Computed values

Sn4Ge5Si7 (Cm), Pb substituting for Si (site 1 of 7), 1 in 14 by OFR2 → average DOS within approximately ±0.4 eV of the Fermi level 0.085 states/eV per atom
Sc3GeN (Cmcm, No. 63), Hf at the Sc position (14-fold site), substituted fraction x = 1/18 by HSE06 → average DOS within approximately ±0.4 eV of the Fermi level 0.429 states/eV per atom
BaMgAu2Zn2 (C2/m, No. 12) by r2SCAN+D4 → average DOS within approximately ±0.4 eV of the Fermi level 0.431 states/eV per atom
Sn3Ge4 (C2/m) by TM → average DOS within approximately ±0.4 eV of the Fermi level 0.068 states/eV per atom
iridium monoboride (P63/mmc, No. 194), neutral B-site vacancy, 32-atom supercell by r2SCAN → average DOS within approximately ±0.4 eV of the Fermi level 0.282 states/eV per atom
Co6Sn5Al (Cmmm, No. 65), (010) in-plane biaxial strain of +1.2% by PBEsol → average DOS within approximately ±0.4 eV of the Fermi level 0.670 states/eV per atom, spin polarization near EF -36.79 %, maximum local spin moment 0.688 Bohr magnetons, strain energy 1.584 meV/atom, average in-plane stress (tensile positive) 1.617 GPa
Zn3Y6Al2In (Immm, No. 71) by vdW-DF2 → average DOS within approximately ±0.4 eV of the Fermi level 0.672 states/eV per atom
PdSn6Bi2 (P31m, No. 157) by PBEsol → average DOS within approximately ±0.4 eV of the Fermi level 0.457 states/eV per atom
Co5Sn7 (I4mm, No. 107), Ru at the Co position (9-fold site), substituted fraction x = 1/15 by r2SCAN+rVV10 → average DOS within approximately ±0.4 eV of the Fermi level 0.578 states/eV per atom
HfZr2VS8 (C222) by PBEsol+SOC → average DOS within approximately ±0.4 eV of the Fermi level 0.377 states/eV per atom, maximum local spin moment 1.018 Bohr magnetons, maximum absolute local orbital moment 0.035 Bohr magnetons
Y3As2Bi (P-3m1, No. 164) by WC → average DOS within approximately ±0.4 eV of the Fermi level 0.212 states/eV per atom
Y6Zn4InGa (C2/m, No. 12) by BEEF-vdW → average DOS within approximately ±0.4 eV of the Fermi level 0.796 states/eV per atom
Ti8CO (Fm-3m) by LDA+U → average DOS within approximately ±0.4 eV of the Fermi level 1.067 states/eV per atom
La3Pt9AlB2 (P-3m1, No. 164), Lu at the La position (6-fold site), substituted fraction x = 1/6 by r2SCAN+SOC → average DOS within approximately ±0.4 eV of the Fermi level 0.294 states/eV per atom
Mg3ScZn8 (P3m1, No. 156), neutral Mg on the Zn site (site 2 of 4), 36-atom supercell by r2SCAN → average DOS within approximately ±0.4 eV of the Fermi level 0.330 states/eV per atom
Ti2Mo4Si5 (C2/c, No. 15) by LDA → average DOS within approximately ±0.4 eV of the Fermi level 0.642 states/eV per atom